According to r²SCAN, Ga-1212 (Sr2PrCu2GaO7) has a stiffness coefficient c44 of 63.5 GPa, a stiffness coefficient c55 of 52.0 GPa and a stiffness coefficient c66 of 57.5 GPa.